First-principles data

With G₀W₀@HSE06 (with r2SCAN's spin-orbit coupling added), we obtain for Cd3O4Zn (Pmn2_1) (start: HSE06) a least direct gap by G0W0 from HSE06 with spin-orbit coupling of 1.86 eV and an excess of the least direct gap over the band gap by G0W0 from HSE06 with spin-orbit coupling of 0.00 eV.
Calculations on Ga3In5N8 (P-4) (start: HSE06) with G₀W₀@HSE06 (with r2SCAN's spin-orbit coupling added) yield a least direct gap by G0W0 from HSE06 with spin-orbit coupling of 1.52 eV and an excess of the least direct gap over the band gap by G0W0 from HSE06 with spin-orbit coupling of 0.00 eV.